With HSE12s, we obtain for Ga4Rh2Sc in No. 166 a volume of the conventional unit cell (hexagonal axes, 21 atoms) of 332.6 Å³.
Calculations on Hf2Pd in I4/mmm with PET-OMat-S (machine-learned potential) yield a unit cell volume (Z = 2) of 117.3 Å³.
Calculations on ZnGdAsO in No. 129 with DFT-r2SCAN yield a unit cell volume of 140.5 Å³, a number of atoms in the cell of 8 and a volume per atom of 17.57 Å³.
With DFT-r2SCAN, we obtain for BaMg2P2 in P-3m1 a unit cell volume (Z = 1) of 125.7 Å³.
With DFT-PBEsol, we obtain for Hf2Al4C5 in No. 166 a unit cell volume (hexagonal axes) of 386.1 Å³ and a number of formula units Z of 3.
With LAK, we obtain for ScY3O6 in No. 148 a unit cell volume (hexagonal axes, 60 atoms) of 869.0 Å³.
With r²SCAN+rVV10, we obtain for PmAgCs2Cl6 in No. 225 a conventional cell volume (Z = 4) of 1247 Å³ and a volume per atom of 31.17 Å³.
Calculations on Mg2Sr3BaAs4 in No. 8 with DFT-r2SCAN yield a cell volume V of 598.0 Å³, a number of formula units Z of 2 and a volume per atom of 29.90 Å³.